r2SCAN meta-GGA gives Tl2PdCl4 (P4/mmm) a conventional cell volume (Z = 1) of 216.5 Å³.

SevenNet-0 (machine-learned potential) gives Ga2 Mg1 S2 Se1 Te1 (P1) a conventional cell volume (7 atoms) of 179.8 Å³.

PET-OMAD-S (machine-learned potential) gives Mo3InS3 (P63/m) a cell volume V (14 atoms) of 266.0 Å³.

DFT-LDA gives Ni1 Pd1 Si2 (Pmn2_1) a unit cell volume (8 atoms) of 104.3 Å³ and a volume per atom of 13.04 Å³.

DFT (PBE) predicts that In1 Ni2 Sr2 (C2/c) has a unit cell volume (Z = 4) of 480.6 Å³.

r2SCAN meta-GGA gives YCuSi (P63/mmc) a unit cell volume of 111.7 Å³ and a number of formula units Z of 2.

r²SCAN+U+rVV10 gives cesium ditungstate (P-1) a volume of the unit cell of 185.5 Å³ and a number of atoms in the cell of 11.

OFR2 gives ZrTiN2 (P4/mmm) a conventional cell volume of 43.29 Å³ and a number of atoms in the cell of 4.

DFT (PBE) gives B1 Os1 W2 (P2_12_12_1) a volume of the unit cell (Z = 4) of 208.5 Å³.

r²SCAN+rVV10 gives Ir1 O5 P2 (C2/c) a volume of the unit cell (64 atoms) of 734.1 Å³.

WC gives vacancy-ordered double perovskite cesium hexaiodostannate(IV) a unit cell volume (36 atoms) of 1470 Å³ and a volume per atom of 40.83 Å³.

HSE06 hybrid DFT predicts that Cs2ThBr5I (I4mm) has a unit cell volume of 792.5 Å³, a number of atoms in the cell of 18 and a volume per atom of 44.03 Å³.

r2SCAN meta-GGA gives Al1 Ga1 Rh4 Sc2 (P4/mmm) a cell volume (8 atoms) of 118.2 Å³.

r²SCAN+rVV10 gives S1 Se2 (C2) a cell volume (Z = 2) of 156.4 Å³ and a volume per atom of 26.06 Å³.

MEAM (force field) gives MnCoNi6 (R-3m) a cell volume (hexagonal axes) of 268.3 Å³ and a number of formula units Z of 3.

DFT (PBEsol) gives Ca1 O2 Sr1 (P4/mmm) a cell volume of 61.54 Å³, a number of formula units Z of 1 and a volume per atom of 15.39 Å³.

r²SCAN+rVV10 gives Cs1 Se2 Yb1 (P6_3/mmc) a volume of the conventional unit cell of 251.2 Å³ and a number of formula units Z of 2.

optPBE-vdW predicts that As1 Bi3 Se2 Te4 (Cm) has a unit-cell volume of 662.2 Å³ and a number of atoms in the cell of 20.

r2SCAN meta-GGA gives CoGa2O4 (Fd-3m) a unit cell volume of 580.2 Å³ and a number of formula units Z of 8.

r²SCAN+rVV10 gives W2IrNi (Pmmm) a cell volume (4 atoms) of 55.85 Å³.

MACE-MPA-0 (machine-learned potential) predicts that Cd1 Mg2 O4 Zn1 (Cm) has a unit-cell volume of 213.3 Å³, a number of formula units Z of 2 and a volume per atom of 13.33 Å³.

SevenNet-0+D3(BJ) (machine-learned potential) gives silicon dioxide (I4_1/amd) a cell volume of 102.6 Å³ and a number of atoms in the cell of 12.

MACE-MPA-0 (machine-learned potential) predicts that alpha-tungsten monoboride (I4_1/amd) has a cell volume (16 atoms) of 167.5 Å³.

r2SCAN meta-GGA predicts that Ge12 Mg19 Sr5 (P-62m) has a volume of the unit cell of 811.4 Å³, a number of atoms in the cell of 36 and a volume per atom of 22.54 Å³.

r2SCAN meta-GGA predicts that Hf5 N24 Sc18 Sr1 (I4/mmm) has a volume of the conventional unit cell of 1117 Å³ and a number of atoms in the cell of 96.

r2SCAN meta-GGA predicts that Au1 Ir1 V4 (P4/mmm) has a unit-cell volume of 84.73 Å³, a number of atoms in the cell of 6 and a volume per atom of 14.12 Å³.

PET-OMat (a learned potential that was trained on PBE), at its own relaxed structure and not DFT's predicts that Mn5Si3-type Zr5Si3 (P6_3/mcm) has a volume of the unit cell (16 atoms) of 309.6 Å³.

r2SCAN meta-GGA predicts that P2 Se1 Te1 Y2 (P-1) has a volume of the unit cell of 280.2 Å³, a number of formula units Z of 2 and a volume per atom of 23.35 Å³.

HSE06 hybrid DFT predicts that Au1 Zr1 (P4/nmm) has a unit-cell volume of 79.29 Å³, a number of formula units Z of 2 and a volume per atom of 19.82 Å³.

SevenNet-0 (machine-learned potential) predicts that Rb2SrPbBr6 (P21/c) has a volume of the conventional unit cell of 799.7 Å³, a number of formula units Z of 2 and a volume per atom of 39.99 Å³.

DFT (PBEsol) gives Cs2Pd3S4 (Fmmm) a unit cell volume of 933.9 Å³, a number of formula units Z of 4 and a volume per atom of 25.94 Å³.

DFT (PBEsol) gives C5 Ge3 W2 (I-4m2) a volume of the conventional unit cell of 246.3 Å³, a number of formula units Z of 2 and a volume per atom of 12.31 Å³.